monoclinic Cu2GaAlSe2S2 (space group C2), Se-site vacancy / r²SCAN with HSE06 band edges / number of unpaired spins in charge state +2 0.00 / number of unpaired spins in charge state 0 0.00 / number of unpaired spins in charge state -1 1 / number of unpaired spins in charge state -2 0.00
tetragonal SiSe2 (space group I-42d), Se interstitial / r²SCAN+rVV10 with HSE06 band edges (remark: further charges may be stable) / number of unpaired spins in charge state +2 0.00 / number of unpaired spins in charge state +1 1 / number of unpaired spins in charge state 0 0.00 / number of unpaired spins in charge state -2 0.00